Compound	Space group	Theory	Density of electronic states at ε_F [per eV per atom]
Cd4HgO5	I4/m, No. 87	r2SCAN	0.069
Cu8Ni4Ca	I4/mmm, No. 139	r2SCAN	0.51
Ni2SiP	Pmmn, No. 59	r2SCAN	0.56
ZnNiCaSi2	I-4m2, No. 119	r2SCAN	0.34
PtSc2P	Amm2, No. 38	r2SCAN	0.35
ZnNi2Hf	Fm-3m, No. 225	r2SCAN	0.58
GdSbSe	P4/nmm, No. 129	r2SCAN+rVV10	0.017
SnCuHf4C2	P-6m2, No. 187	r2SCAN	0.69